DFT results

1. Au3Sb2F18 (P2_1/c): r²SCAN+rVV10 and HSE06 ε(0) 4.8
2. NaLiS (P4/nmm), holes: r²SCAN+SOC Seebeck coefficient at 300 K and a carrier concentration of 1e+18 cm⁻³ 668 μV K⁻¹, Seebeck coefficient at 300 K and a carrier concentration of 1e+19 cm⁻³ 471 μV K⁻¹, Seebeck coefficient at 300 K and a carrier concentration of 1e+20 cm⁻³ 279 μV K⁻¹, Seebeck coefficient at 300 K and a carrier concentration of 1e+21 cm⁻³ 115 μV K⁻¹